We ran GGA-PBE on Tb$_{2}$Mn$_{3}$Ge$_{5}$ [Ibam, No. 72] and found that its cell volume is 682.4 Å³, its number of atoms in the cell is 40 and its volume per atom is 17.06 Å³.